Simulation summary

Mg$_2$HgTe$_3$ [Imm2] (temperature: 600, bands: hse06, carriers: holes, doping: 19) was studied in derived from AMSET without the carriers' screening of phonons (r2SCAN's bands fitted to HSE06's, with spin-orbit coupling), and from the phonons' Boltzmann equation (r2SCAN+rVV10), where its peak p-type ZT at 600 K with the lattice thermal conductivity scaled from 300 K equals 0.484.

Within derived from AMSET without the carriers' screening of phonons (r2SCAN's bands fitted to HSE06's, with spin-orbit coupling), and from the phonons' Boltzmann equation (r2SCAN+rVV10), ZnInAsSe [Pmn2$_1$] (temperature: 300) is found to have a peak p-type ZT at 600 K with the lattice thermal conductivity scaled from 300 K of 0.155.